With the study of adsorption in HSE06 (starting from r2SCAN+rVV10's structures), we obtain for a (010) slab of Cu2 Hg1 Se1 Si1 Te3 in Cm, No. 8 a HSE06-calculated oxygen adsorption energy ΔE_O of 0.64 eV, a HSE06-calculated sulfur adsorption energy ΔE_S of 0.06 eV and an E_ads(O) − E_ads(S) (HSE06) of 0.58 eV.